Simulation summary

Within GGA-PBEsol, NaLiCrO4 (space group Cmcm) is found to have a unit cell volume of 349.0 Å³, a number of atoms in the cell of 28 and a volume per atom of 12.46 Å³.